First-principles data

SevenNet-l3i5 (machine-learned potential) run on Ba2SnGeO6 in P4/mmm, #123 finished: cell volume = 137.1 Å³, number of formula units Z = 1
r²SCAN run on BaCaGe in Pnma, #62 finished: cell volume V = 399.6 Å³, number of atoms in the cell = 12
PBEsol, at 300 K with vibrations, on the crystal relaxed again in that run on CsCl-type TiCo finished: unit cell volume (2 atoms) = 25.56 Å³, volume per atom = 12.78 Å³
SevenNet-l3i5 (machine-learned potential) run on Mn3Fe2Co3 in Pmm2 finished: unit-cell volume = 85.05 Å³, number of formula units Z = 1
r2SCAN+rVV10 run on GaTe in I4/mcm finished: volume of the unit cell = 442.6 Å³, number of formula units Z = 8, volume per atom = 27.66 Å³
r²SCAN run on strontium orthogermanate (Sr2GeO4) in P2_1/c, #14 finished: volume of the conventional unit cell = 417.2 Å³, number of atoms in the cell = 28, volume per atom = 14.90 Å³
r²SCAN run on CaCu2Ga in Pmma finished: unit-cell volume = 140.2 Å³, number of formula units Z = 2
PET-OMat-S (machine-learned potential) run on Sn2Si4C3Ge3 in Cm, #8 finished: cell volume = 418.1 Å³, number of atoms in the cell = 24, volume per atom = 17.42 Å³